DFT results

PtAuTeO6 [C2/c, No. 15] | DFT-r2SCAN (remark: without LO-TO splitting) | highest zone-center phonon frequency 665 cm⁻¹
TiCo5Al4 [P4/mmm, No. 123], +3% strain along [110], no Poisson relaxation | DFT-PBEsol | net magnetic moment 0.05 μB per atom
Cu2NiO3 [Pmmn, No. 59], 300 K | r2SCAN+U | cubic forces at classical thermal displacements percent of harmonic 20 | four phonon percent of heat carrying phonons scattering 6 | tunnelling percent of conductivity 2
IrB2 [Pmmn, No. 59] | PET-OMAD-S (machine-learned potential) | lowest optical phonon at the zone centre (negative if imaginary) 86.31 cm⁻¹
KNaSrBr4 [Imma, No. 74] | r2SCAN+rVV10 | nearest neighbours (Na–Br) 2.91 Å | nearest neighbours (Sr–Br) 2.99 Å | nearest neighbours (K–Br) 3.14 Å
CoSi [Pnma], -0.5% uniaxial strain along [010] | GFN1-xTB (tight binding) (remark: doubtful: it relaxed to a cell whose proportions differ from the given one's by over 8%) | lowest optical phonon at the zone centre (negative if imaginary) 119.7 cm⁻¹
Rb3MnBr7 [P4/mbm, No. 127] | r2SCAN+U+rVV10 | mean Bader charge (Rb) 0.87 e | mean Bader charge (Mn) 1.44 e | mean Bader charge (Br) -0.58 e
Sr2Cd6Sn3 [P-62m, No. 189] | r2SCAN+rVV10 | formation energy -0.36 eV per atom